* intermetallic BaPd2Sn2 (C2/m, No. 12): DFT (r2SCAN) unit cell volume (Z = 2) 253.5 Å³, volume per atom 25.35 Å³
* Sr2CoMnO6 (I4/mmm): r²SCAN+U unit cell volume 227.8 Å³, number of formula units Z 2
* intermetallic Gd2Ru3Ir (P6_3/mmc, No. 194): DFT (r2SCAN) unit cell volume (Z = 2) 215.0 Å³, volume per atom 17.92 Å³
* intermetallic La6YTh (Fm-3m, No. 225): DFT (r2SCAN) unit cell volume (Z = 4) 1142 Å³
* intermetallic Ti2CoIn (C2/m, No. 12): DFT (r2SCAN) unit cell volume 267.1 Å³, number of atoms in the cell 16
* Cd2RbBO3BrCl (R3, No. 146): HISS unit cell volume (hexagonal axes) 711.0 Å³, number of atoms in the cell 27
* zeta-Nb2O5: DFT (r2SCAN) unit cell volume 338.0 Å³, number of formula units Z 4, volume per atom 12.07 Å³
* LuZr2N2 (Immm): DFT (r2SCAN) unit cell volume 153.0 Å³, number of atoms in the cell 10
* Mn2CrSbO6 (R32): r²SCAN+U unit cell volume (hexagonal axes) 670.8 Å³, number of formula units Z 6
* intermetallic VNb3 (Fm-3m, No. 225): MACE-MPA-0 (machine-learned potential) unit cell volume 274.6 Å³, number of formula units Z 4
* Hf4C2AsSe (P-6m2): DFT-PBEsol unit cell volume (Z = 1) 123.3 Å³
* Tl8Al (C2/m): DFT-PBEsol unit cell volume (18 atoms) 494.7 Å³
* magnesium selenide MgSe (R3m, No. 160): r²SCAN+D4 unit cell volume (hexagonal axes) 781.2 Å³, number of formula units Z 15, volume per atom 26.04 Å³
* indium gadolinium platinum germanide InGdPtGe2 (I-4m2, No. 119): hybrid DFT (HSE06) unit cell volume (10 atoms) 201.5 Å³
* rubidium chromium tungsten oxide Rb2CrW2O8 (C2/m, No. 12): DFT (r2SCAN) unit cell volume 432.6 Å³, number of formula units Z 2
* intermetallic Hf6MoCu (Pmmm, No. 47): MACE-MPA-0 (machine-learned potential) unit cell volume (Z = 1) 159.9 Å³